Calculated properties

crystal, symmetry, functional, volume of the unit cell (80 atoms) [Å³]
PdZrO3, P-1, DFT-r2SCAN, 960.0